Q: What does DFT (r2SCAN) give for Be3NiU2 (space group No. 194)?
A: The density is 11.47 g/cm³, the energy relative to competing phases is 151 meV per atom, the cohesive energy is 4.54 eV per atom and the N(E_F) is 0.90 per eV per atom.

Task: estimate the r²SCAN+rVV10 result for copper indium selenophosphate (space group No. 159).
Answer: density 4.93 g/cm³, energy relative to competing phases -3 meV per atom and cohesive energy 3.31 eV per atom

Task: estimate the DFT (r2SCAN) result for Cu3O12Re4 (space group No. 204).
Answer: density 9.23 g/cm³, cohesive energy 5.34 eV per atom and N(E_F) 0.417 per eV per atom

Q: What does r²SCAN+U+rVV10 give for Rb4FeSbCl12 (space group P4/mmm)?
A: The density is 3.20 g/cm³ and the energy relative to competing phases is -38 meV per atom.